Computed values

We ran r2SCAN, quasi-harmonic to first order on trigonal Ca1 N2 Zn2 (space group #164) and found that its r²SCAN linear thermal expansion coefficient αc at room temperature is 17.2 ×10⁻⁶ K⁻¹.